Simulation summary

HfO6Pb2Sn [Pmm2] by MACE-MPA-0 (machine-learned potential) → conventional cell volume (Z = 1) 144.7 Å³
Hg2ZnBeS4 [I-4] by r2SCAN → conventional cell volume 333.0 Å³, number of formula units Z 2
BaCo2P2 [I4/mmm] by r2SCAN → conventional cell volume 178.6 Å³, number of atoms in the cell 10, volume per atom 17.86 Å³
SrCaGaTaO6 [I-4] by MACE-MPA-0 (machine-learned potential) → conventional cell volume 247.0 Å³, number of formula units Z 2
Sb2Sr [P21/m] by PET-OMat-S (machine-learned potential) → conventional cell volume (6 atoms) 195.1 Å³, volume per atom 32.52 Å³
mullite-type BiMn2O5 by r2SCAN → conventional cell volume 369.6 Å³, number of formula units Z 4
Au3Pt2 [R-3m] by r2SCAN → conventional cell volume (hexagonal axes, Z = 3) 247.7 Å³, volume per atom 16.51 Å³
cubic O3SrZr [Pm-3m] by CHGNet 0.3.0 (machine-learned potential) → conventional cell volume (Z = 1) 73.98 Å³
AgBS2 [I-42d] by HSEsol → conventional cell volume (Z = 4) 250.6 Å³
AlAsO4Sn [Pmc21] by r2SCAN+rVV10 → conventional cell volume 367.1 Å³, number of atoms in the cell 28, volume per atom 13.11 Å³
Li2MgS2 [P-3m1] by r2SCAN → conventional cell volume 80.35 Å³, number of atoms in the cell 5
AsBO5Zn [P3121] by PBEsol → conventional cell volume (24 atoms) 246.5 Å³
V8Au2AlSiB4 [Imm2] by r2SCAN → conventional cell volume 397.2 Å³, number of atoms in the cell 32
AgCuSnTi [F-43m] by optB88-vdW → conventional cell volume (Z = 4) 277.1 Å³
Mo3ReSe8 [Pmm2] by r2SCAN+rVV10 → conventional cell volume 246.6 Å³, number of formula units Z 1
PbSeSnTe [C2] by rMS-RPBEl → conventional cell volume (Z = 4) 507.3 Å³, volume per atom 31.71 Å³
Ga2MgS4 [I-4] by r2SCANh → conventional cell volume 309.5 Å³, number of atoms in the cell 14
Mn2FePtNi4 [Pmm2] by PBEsol → conventional cell volume (8 atoms) 91.91 Å³
MgRhPd6 [P4/mmm] by r2SCAN → conventional cell volume 119.6 Å³, number of formula units Z 1, volume per atom 14.95 Å³
As5Sb3Sc10Te2 [Amm2] by r2SCAN → conventional cell volume (40 atoms) 925.3 Å³
BaNi3Ga2 [P6/mmm] by r2SCAN → conventional cell volume 99.00 Å³, number of formula units Z 1, volume per atom 16.50 Å³
NbAg2Cu [P4/mmm] by HSE06 → conventional cell volume 68.47 Å³, number of atoms in the cell 4
CaF6LaNa [P3] by HISS → conventional cell volume (9 atoms) 120.1 Å³, volume per atom 13.35 Å³
B2InMn2 [Cmmm] by PET-OMat-S (machine-learned potential) → conventional cell volume (10 atoms) 105.7 Å³